Computed values

formula; symmetry; theory; result
CsTi24Ta6Ga9C18O6; P-62m; r²SCAN; "volume of the unit cell 847.4 Å³; number of atoms in the cell 64"
ruthenium tetraoxide; C2/c; r2SCAN+U; "unit cell volume 312.4 Å³; number of formula units Z 4"
CaSn; Cmcm; GGA-PBEsol; "unit cell volume 234.7 Å³; number of formula units Z 4; volume per atom 29.34 Å³"
Cu2Au6Al; C2/m; r²SCAN; "unit cell volume (18 atoms) 286.6 Å³; volume per atom 15.92 Å³"